First-principles data

We ran DFT (PBEsol) on BaRhTeO6 [P312] and found that its unit cell volume is 136.4 Å³ and its number of formula units Z is 1. We ran rigid-ion Morse (force field) on ZrCaSi2O7 [C2] and found that its unit cell volume (Z = 2) is 277.1 Å³ and its volume per atom is 12.60 Å³. We ran PET-OMAD-S (machine-learned potential) on Al4Ga3InP6As2 [Cm] and found that its unit cell volume is 688.7 Å³ and its number of formula units Z is 2. When Sn2Ni3Au3 [P-6m2] is calculated with DFT (PBE), the unit cell volume (8 atoms) is 134.1 Å³ and the volume per atom is 16.76 Å³. When IrCo3 [Pmm2] is calculated with SevenNet-0 (machine-learned potential), the unit cell volume (4 atoms) is 46.86 Å³ and the volume per atom is 11.71 Å³. When GaPt6Sc [P4/mmm] is calculated with r2SCAN+SOC, the unit cell volume (8 atoms) is 122.5 Å³. We ran DFT (PBEsol) on CoRh5 [P-3m1] and found that its unit cell volume (6 atoms) is 78.47 Å³ and its volume per atom is 13.08 Å³. When RhSb3Se6S2 [C2/m] is calculated with rev-vdW-DF2, the unit cell volume (24 atoms) is 583.6 Å³. We ran DFT (PBEsol) on CuTi [P3m1] and found that its unit cell volume (Z = 2) is 56.50 Å³. When Be4CdTe5 [I-4] is calculated with r2SCAN+rVV10, the unit cell volume (20 atoms) is 489.0 Å³ and the volume per atom is 24.45 Å³. We ran RPBE on SnSr2Se5 [P21212] and found that its unit cell volume is 1899 Å³, its number of formula units Z is 8 and its volume per atom is 29.67 Å³. When Lu3RhNi2 [P4/mmm] is calculated with HSE12s, the unit cell volume is 109.9 Å³ and the number of atoms in the cell is 6. We ran MACE-MPA-0 (machine-learned potential) on LuGaO3 [C2/m] and found that its unit cell volume is 261.7 Å³ and its number of atoms in the cell is 20. When Sr4N2FBr [R-3m] is calculated with PET-MAD-S 1.6 (machine-learned potential), the unit cell volume (hexagonal axes) is 522.3 Å³, the number of formula units Z is 3 and the volume per atom is 21.76 Å³. We ran r2SCAN+rVV10 on C18H14N2O2S2 [P21/c] and found that its unit cell volume (Z = 2) is 731.9 Å³. When AlVO3 [R32] is calculated with PBEsol+U (remark: doubtful: the cell isn't fully relaxed), the unit cell volume (hexagonal axes) is 284.2 Å³ and the number of atoms in the cell is 30. We ran PBEsol+D3(BJ) on CuRbO2 [Cmcm] and found that its unit cell volume is 293.1 Å³, its number of atoms in the cell is 16 and its volume per atom is 18.32 Å³. We ran DFT (PBEsol) on InAu3 [Fm-3m] and found that its unit cell volume is 288.0 Å³ and its number of formula units Z is 4. We ran SCAN+rVV10 on Ga4Ta2Zr [I4/mmm] and found that its unit cell volume is 231.9 Å³, its number of formula units Z is 2 and its volume per atom is 16.56 Å³. When Cd2Pd5Ag [I4/mmm] is calculated with SevenNet-l3i5 (machine-learned potential), the unit cell volume is 267.9 Å³ and the number of atoms in the cell is 16. When BiPmO3 [Cm] is calculated with r2SCAN meta-GGA, the unit cell volume is 507.3 Å³ and the number of atoms in the cell is 30. We ran PET-OMAD-S (machine-learned potential) on Mg4SeTe3 [R3m] and found that its unit cell volume (hexagonal axes) is 754.2 Å³ and its number of formula units Z is 3. We ran PET-OMAD-S (machine-learned potential) on CuCaSb [F-43m] and found that its unit cell volume (Z = 4) is 266.5 Å³ and its volume per atom is 22.20 Å³. When YbAgGe [P-62m] is calculated with DFT-LDA, the unit cell volume (9 atoms) is 172.1 Å³. We ran r2SCAN+D4 on half-Heusler BiRhZr and found that its unit cell volume is 260.9 Å³ and its number of atoms in the cell is 12. When MgZnTe2 [P3m1] is calculated with PBE+D3(BJ), the unit cell volume is 122.1 Å³ and the number of formula units Z is 1. We ran DFT (PBEsol) on SnO2 [Fddd] and found that its unit cell volume is 330.9 Å³, its number of atoms in the cell is 24 and its volume per atom is 13.79 Å³. We ran DFT (PBEsol) on Pb3Sn2Se2Te3 [Imm2] and found that its unit cell volume (20 atoms) is 610.9 Å³. When Rh2LaB2C [I4/mmm] is calculated with r2SCAN meta-GGA, the unit cell volume (12 atoms) is 155.6 Å³. We ran DFT (PBEsol) on ordered Sn0.6Si0.2Ge0.2 [Imma] and found that its unit cell volume (20 atoms) is 580.6 Å³. We ran PET-OMAD-S (machine-learned potential) on SnPb4Se3Te2 [R3m] and found that its unit cell volume (hexagonal axes, Z = 3) is 897.3 Å³. We ran r2SCAN+rVV10 on Ba3Ge2Bi3 [C2/m] and found that its unit cell volume (16 atoms) is 561.8 Å³.